At the PET-OMat-S (machine-learned potential) level, Ga4PNSb2 (Amm2) shows an isotropic shear modulus μ (Hill approximation) of 25.45 GPa, a Young's modulus (Voigt–Reuss–Hill average) of 66.84 GPa, an isotropic Poisson ratio (VRH) of 0.313, a Vickers hardness (empirical model) of 3.843 GPa, a speed of sound (longitudinal, polycrystalline) of 4.221 km/s and a polycrystalline shear wave velocity of 2.202 km/s.
According to SevenNet-l3i5 (machine-learned potential), calcium platinum boride (CaPt3B) (P4mm, tetragonal) has an isotropic shear modulus μ (Hill approximation) of 23.44 GPa, a Young's modulus (Voigt–Reuss–Hill average) of 66.98 GPa, an elastic stiffness coefficient c11 of 230.9 GPa, an elastic stiffness coefficient c12 of 123.3 GPa, an elastic stiffness coefficient c13 of 121.9 GPa and an elastic stiffness coefficient c33 of 209.0 GPa.
According to rev-vdW-DF2, In2TeSe (P63mc, hexagonal) has an isotropic shear modulus μ (Hill approximation) of 12.16 GPa, a Young's modulus (Voigt–Reuss–Hill average) of 31.02 GPa, an elastic stiffness coefficient c11 of 52.48 GPa, an elastic stiffness coefficient c12 of 16.52 GPa, an elastic stiffness coefficient c13 of 10.91 GPa and an elastic stiffness coefficient c33 of 32.42 GPa.
At the SevenNet-0 (machine-learned potential) level, the Pd-Au-Ag-In compound PdAuAgIn (P42/mmc, tetragonal) shows an isotropic shear modulus μ (Hill approximation) of 15.98 GPa, a Young's modulus (Voigt–Reuss–Hill average) of 45.80 GPa, an elastic stiffness coefficient c11 of 131.7 GPa, an elastic stiffness coefficient c12 of 105.3 GPa, an elastic stiffness coefficient c13 of 106.1 GPa and an elastic stiffness coefficient c33 of 132.0 GPa.
According to MACE-MPA-0 (machine-learned potential), sodium thulium selenide (NaTmSe2) (R-3m, rhombohedral) has an isotropic shear modulus μ (Hill approximation) of 24.78 GPa, a Young's modulus (Voigt–Reuss–Hill average) of 60.99 GPa, an elastic stiffness coefficient c11 of 86.20 GPa, an elastic stiffness coefficient c12 of 21.12 GPa, an elastic stiffness coefficient c13 of 18.67 GPa and an elastic stiffness coefficient c33 of 57.02 GPa.
At the MACE-MPA-0 (machine-learned potential) level, barium cadmium bismuth arsenide (Ba2CdBiAs) (Cmc21, orthorhombic) shows an isotropic shear modulus μ (Hill approximation) of 14.53 GPa, a Young's modulus (Voigt–Reuss–Hill average) of 36.87 GPa, a highest zone-center phonon frequency of the computed cell of 141.4 cm-1, a mixing energy relative to Ba2CdBi2 and Ba2CdAs2 in the Cmc21 structure of -4.537 meV per atom, an isotropic Poisson ratio (VRH) of 0.269 and a speed of sound (longitudinal, polycrystalline) of 2.768 km/s.
At the SevenNet-0 (machine-learned potential) level, barium lead fluoride (BaPb2F6) (Immm, orthorhombic) shows an isotropic shear modulus μ (Hill approximation) of 21.66 GPa, a Young's modulus (Voigt–Reuss–Hill average) of 57.89 GPa, an isotropic Poisson ratio (VRH) of 0.336, a speed of sound (longitudinal, polycrystalline) of 3.665 km/s, a polycrystalline shear wave velocity of 1.820 km/s and a ΘD (elastic) of 228.8 K.
According to PET-OMat-S (machine-learned potential), nickel palladium germanide (NiPdGe2) (P21/m, monoclinic) has an isotropic shear modulus μ (Hill approximation) of 38.29 GPa, a Young's modulus (Voigt–Reuss–Hill average) of 104.0 GPa, an isotropic Poisson ratio (VRH) of 0.358, a speed of sound (longitudinal, polycrystalline) of 4.452 km/s, a polycrystalline shear wave velocity of 2.092 km/s and a ΘD (elastic) of 286.0 K.
According to PBEsol, B2AsSb (P-4m2, tetragonal) has an isotropic shear modulus μ (Hill approximation) of 101.6 GPa, a Young's modulus (Voigt–Reuss–Hill average) of 237.8 GPa, an elastic stiffness coefficient c11 of 266.8 GPa, an elastic stiffness coefficient c12 of 23.71 GPa and an elastic stiffness coefficient c13 of 67.44 GPa.
According to SevenNet-0 (machine-learned potential), La4AgSe7 (C2/m) has an isotropic shear modulus μ (Hill approximation) of 14.47 GPa, a Young's modulus (Voigt–Reuss–Hill average) of 39.65 GPa, an isotropic Poisson ratio (VRH) of 0.370, a speed of sound (longitudinal, polycrystalline) of 3.440 km/s, a polycrystalline shear wave velocity of 1.565 km/s and a ΘD (elastic) of 172.0 K.
At the MACE-MPA-0 (machine-learned potential) level, NaBHfO4 (I-4, tetragonal) shows an isotropic shear modulus μ (Hill approximation) of 20.02 GPa, a Young's modulus (Voigt–Reuss–Hill average) of 53.17 GPa, an elastic stiffness coefficient c11 of 98.65 GPa, an elastic stiffness coefficient c12 of 24.03 GPa, an elastic stiffness coefficient c13 of 32.43 GPa and an elastic stiffness coefficient c33 of 87.88 GPa.
According to HSE06, Sr2BaTe2S (C2/c, monoclinic) has an isotropic shear modulus μ (Hill approximation) of 22.50 GPa, a Young's modulus (Voigt–Reuss–Hill average) of 55.93 GPa, a mixing energy relative to BaSr2S3 and BaSr2Te3 in the C2/c structure of 43.35 meV per atom, an isotropic Poisson ratio (VRH) of 0.243, a speed of sound (longitudinal, polycrystalline) of 3.801 km/s and a polycrystalline shear wave velocity of 2.214 km/s.
At the SevenNet-0 (machine-learned potential) level, the Co-Rh-In compound CoRhIn4 (Pmmm, orthorhombic) (1 + 1 superlattice) shows an isotropic shear modulus μ (Hill approximation) of 20.78 GPa, a Young's modulus (Voigt–Reuss–Hill average) of 57.97 GPa, an isotropic Poisson ratio (VRH) of 0.395, a speed of sound (longitudinal, polycrystalline) of 3.791 km/s, a polycrystalline shear wave velocity of 1.581 km/s and a ΘD (elastic) of 194.0 K.
At the r2SCAN level, Al5P2As2Sb (Imm2, orthorhombic) shows an isotropic shear modulus μ (Hill approximation) of 44.27 GPa, a Young's modulus (Voigt–Reuss–Hill average) of 111.4 GPa, an isotropic Poisson ratio (VRH) of 0.258, a Vickers hardness (empirical model) of 6.684 GPa and a speed of sound (longitudinal, polycrystalline) of 6.343 km/s.
At the PET-OMat-S (machine-learned potential) level, hafnium zirconium silicide (HfZrSi) (Ima2, orthorhombic) shows an isotropic shear modulus μ (Hill approximation) of 88.34 GPa, a Young's modulus (Voigt–Reuss–Hill average) of 215.8 GPa, an isotropic Poisson ratio (VRH) of 0.221, a speed of sound (longitudinal, polycrystalline) of 5.351 km/s, a polycrystalline shear wave velocity of 3.201 km/s and a ΘD (elastic) of 394.4 K.
At the PBEsol level, HgAg2GeS4 (I-42m, tetragonal) shows an isotropic shear modulus μ (Hill approximation) of 17.17 GPa, a Young's modulus (Voigt–Reuss–Hill average) of 47.40 GPa, an elastic stiffness coefficient c11 of 79.05 GPa, an elastic stiffness coefficient c12 of 59.14 GPa, an elastic stiffness coefficient c13 of 59.37 GPa and an elastic stiffness coefficient c33 of 81.21 GPa.
According to Stillinger-Weber (force field), HgCd3SSe3 (Amm2, orthorhombic) has an isotropic shear modulus μ (Hill approximation) of 29.62 GPa, a Young's modulus (Voigt–Reuss–Hill average) of 75.50 GPa, a highest zone-center phonon frequency of the computed cell of 342.8 cm-1, a mixing energy relative to Cd4SSe3 and Hg4SSe3 in the Amm2 structure of -2.492 meV per atom, an isotropic Poisson ratio (VRH) of 0.274 and a speed of sound (longitudinal, polycrystalline) of 3.921 km/s.
According to SevenNet-0 (machine-learned potential), the Ca-La-Ni-Cu compound CaLaNiCu (Amm2, orthorhombic) has an isotropic shear modulus μ (Hill approximation) of 11.57 GPa, a Young's modulus (Voigt–Reuss–Hill average) of 32.24 GPa, an isotropic Poisson ratio (VRH) of 0.394, a speed of sound (longitudinal, polycrystalline) of 3.493 km/s, a polycrystalline shear wave velocity of 1.464 km/s and a ΘD (elastic) of 172.9 K.
At the PBEsol level, GaB3P3Sb (Cm, monoclinic) shows an isotropic shear modulus μ (Hill approximation) of 96.57 GPa, a Young's modulus (Voigt–Reuss–Hill average) of 229.6 GPa, an isotropic Poisson ratio (VRH) of 0.189, a Vickers hardness (empirical model) of 14.58 GPa, a speed of sound (longitudinal, polycrystalline) of 7.573 km/s and a polycrystalline shear wave velocity of 4.690 km/s.
At the PET-OMat-S (machine-learned potential) level, the Mg-Ru-Zn compound MgRuZn (Amm2, orthorhombic) shows an isotropic shear modulus μ (Hill approximation) of 44.45 GPa, a Young's modulus (Voigt–Reuss–Hill average) of 119.3 GPa, a highest zone-center phonon frequency of the computed cell of 308.2 cm-1, an isotropic Poisson ratio (VRH) of 0.342, a speed of sound (longitudinal, polycrystalline) of 5.146 km/s and a polycrystalline shear wave velocity of 2.521 km/s.
At the PBEsol level, the Fe-Pd-Pt-Ni compound Fe3Pd2Pt2Ni (I4mm, tetragonal) (1 + 1 superlattice) shows an isotropic shear modulus μ (Hill approximation) of 97.98 GPa, a Young's modulus (Voigt–Reuss–Hill average) of 255.4 GPa, an isotropic Poisson ratio (VRH) of 0.303, a speed of sound (longitudinal, polycrystalline) of 5.159 km/s, a polycrystalline shear wave velocity of 2.740 km/s and a ΘD (elastic) of 385.8 K.
At the PET-OMat-S (machine-learned potential) level, the Hf-Ta-Fe-Ga compound HfTaFe2Ga10 (I4/mmm, tetragonal) shows an isotropic shear modulus μ (Hill approximation) of 55.09 GPa, a Young's modulus (Voigt–Reuss–Hill average) of 142.3 GPa, a highest zone-center phonon frequency of the computed cell of 295.6 cm-1, a mixing energy relative to TaFeGa5 and HfFeGa5 in the P4/mmm structure of 2.931 meV per atom, an isotropic Poisson ratio (VRH) of 0.291 and a speed of sound (longitudinal, polycrystalline) of 4.642 km/s.
According to PET-OMat-S (machine-learned potential), molybdenum tungsten iridium silicide (MoWIr4Si2) (P4/mmm, tetragonal) has an isotropic shear modulus μ (Hill approximation) of 144.1 GPa, a Young's modulus (Voigt–Reuss–Hill average) of 369.4 GPa, an elastic stiffness coefficient c11 of 429.5 GPa, an elastic stiffness coefficient c12 of 227.9 GPa, an elastic stiffness coefficient c13 of 193.8 GPa and an elastic stiffness coefficient c33 of 448.5 GPa.
At the PET-MAD-S 1.6+D3(BJ) (machine-learned potential) level, cesium rubidium gold iodide (CsRbAuI) (F-43m, cubic) shows an isotropic shear modulus μ (Hill approximation) of 7.57 GPa, a Young's modulus (Voigt–Reuss–Hill average) of 19.45 GPa, an elastic stiffness coefficient c11 of 28.04 GPa, an elastic stiffness coefficient c12 of 8.66 GPa, an elastic stiffness coefficient c44 of 6.41 GPa and an isotropic Poisson ratio (VRH) of 0.285.